Computed values

## CsSm2CuSe4 [Cmcm]
r2SCAN+rVV10 results
conventional cell volume: 891.8 Å³
number of atoms in the cell: 32

## cubic BaFeO3
SCAN+rVV10 results
unit cell volume (5 atoms): 60.52 Å³

## ScPd2Cu [P4/mmm]
BEEF-vdW results
volume of the conventional unit cell (4 atoms): 62.72 Å³

## Ba3Fe2O8 [C2/m]
r2SCAN+U results
unit-cell volume (Z = 2): 405.9 Å³

## D022 titanium trialuminide
SCAN results
cell volume V (Z = 2): 124.9 Å³

## zinc blende tin carbide [F-43m]
PBEsol results
unit cell volume: 127.6 Å³
number of atoms in the cell: 8

## TiIrGe [P6_3/mmc]
SCAN+rVV10 results
unit-cell volume: 86.73 Å³
number of formula units Z: 2

## V3Zn [Pmm2]
vdW-DF-cx results
cell volume V: 52.91 Å³
number of formula units Z: 1

## BaMnNpO5 [C2/c]
r2SCAN+U results
unit cell volume (32 atoms): 533.8 Å³

## Mg2CdZnO4 [P4/mmm]
SevenNet-l3i5 (machine-learned potential) results
unit-cell volume: 88.40 Å³
number of atoms in the cell: 8

## NaLa2FeO6 [R-3]
SevenNet-l3i5 (machine-learned potential) results
volume of the conventional unit cell (hexagonal axes): 389.8 Å³
number of atoms in the cell: 30
volume per atom: 12.99 Å³

## K2CoH5 [P4/mmm]
PBE results
unit cell volume: 115.8 Å³
number of formula units Z: 1
volume per atom: 14.48 Å³

## NiRu [P4/mmm]
PBEsol results
volume of the unit cell (Z = 1): 23.84 Å³

## ZrW [Cmmm]
LDA results
cell volume (4 atoms): 70.21 Å³
volume per atom: 17.55 Å³

## Li3Ge [Fm-3m]
PBE results
unit-cell volume: 249.1 Å³
number of atoms in the cell: 16
volume per atom: 15.57 Å³

## rhenium trioxide (ReO3) [P4/mmm]
PBEsol results
volume of the conventional unit cell (4 atoms): 52.59 Å³